* CaNiSn in Pnma: r²SCAN volume of the conventional unit cell (12 atoms) 249.7 Å³
* Ba3 O9 Sn2 Ta1 in P4/mmm, tetragonal: PBE cell volume 224.9 Å³, number of atoms in the cell 15, volume per atom 14.99 Å³
* USeTe in Pnma: PBEsol unit-cell volume 293.9 Å³, number of formula units Z 4, volume per atom 24.49 Å³
* Ca1 Mg1 Te2 in P4/mmm, tetragonal: LDA volume of the unit cell 110.9 Å³, number of atoms in the cell 4
* As4 Ga4 In1 P1 in Imm2, orthorhombic: LDA cell volume (20 atoms) 458.9 Å³, volume per atom 22.95 Å³
* Ge2 Sn3 in R3m, rhombohedral: SG4 unit cell volume (hexagonal axes) 889.9 Å³, number of formula units Z 6, volume per atom 29.66 Å³
* Sb1 Te1 Th1 in P4/nmm, tetragonal: PBEsol unit-cell volume 173.3 Å³, number of atoms in the cell 6
* Al1 Sc1 Si1 in P-6m2, hexagonal: r²SCAN unit cell volume (3 atoms) 53.29 Å³, volume per atom 17.76 Å³
* SrPb3V2O8 in Amm2: SevenNet-0 (machine-learned potential) (remark: doubtful: it relaxed to a cell whose proportions differ from the given one's by over 8%) unit cell volume 399.8 Å³, number of atoms in the cell 28
* Au1 Li1 S1 in Cmcm, orthorhombic: HSE06+D3 unit cell volume (Z = 4) 219.0 Å³
* Pd2CuSn in P4/mmm: rev-vdW-DF2 unit cell volume (4 atoms) 64.05 Å³, volume per atom 16.01 Å³
* O11 Pb1 Ta2 V2 in R-3m, rhombohedral: OFR2 volume of the unit cell (hexagonal axes) 720.6 Å³, number of formula units Z 3